DFT results

- amorphous germanium-antimony-tellurium-selenium (13 at.% Ge, 35 at.% Sb, 25 at.% Te and 27 at.% Se): r²SCAN+rVV10 (remark: a learned potential made the glass) gravimetric density 5.522 g/cm³, Young modulus 22.8 GPa, average coordination number 2.72, average distance between bonded atoms 2.728 angstrom, ΔEf -0.0586 eV/atom
- Cs4HgAs2 (R-3m): r²SCAN+rVV10 electron effective mass mn* (density of states) 0.31 m_0, Nc at 300 K 4.3e+18 cm⁻³, energy separation to the next conduction band 0.95 eV, effective mass of holes 1.4 m_0, density-of-states mass md* for holes 2.7 m_0, valence band effective density of states Nv at 300 K 1.1e+20 cm⁻³
- Y2Cu4Bi5 (I4/mmm, tetragonal): DFT-PBEsol V/N 22.6 Å^3/atom
- stannite Cu2ZnGeS4 (I-42m, tetragonal): DFT-r2SCAN max. EO coefficient rij 3.80 pm/V, largest product of the cubed refractive index and the Pockels coefficient 88.7 pm/V, maximum n³r/ε with ε along the applied field 8.43 pm/V
- La2Ti2SiO9 (C2/m, monoclinic): DFT-r2SCAN wavenumber ν̃ of the most intense IR line 488 cm-1, highest infrared intensity among the vibrational modes 1678 km/mol, combined IR intensity of all vibrational modes 17802 km/mol, wavenumber of the highest-lying longitudinal polar phonon 1090 cm-1
- Rb3CaMn2Br9 (P-3m1, trigonal): r²SCAN+U+rVV10 antiferromagnetic-to-paramagnetic transition temperature 26 K, T_MFA 57 K, Weiss constant θ -69 K, magnon band width 5.6 meV, speed of the fastest magnons 2.6 km s⁻¹, min. magnon speed 1.4 km s⁻¹
- YNi2Al2 (I4/mmm): DFT-r2SCAN Y 4d contribution to N(EF) in states per eV per Y atom 0.94, Ni 3d contribution to N(EF) in states per eV per Ni atom 0.57, Al 3p contribution to N(EF) in states per eV per Al atom 0.57
- CaMg5Au2 (Immm, orthorhombic): DFT-r2SCAN number of 5d electrons per gold atom in filled states 9.8, EF-referenced center of mass of the occupied Au 5d partial DOS -5.16 eV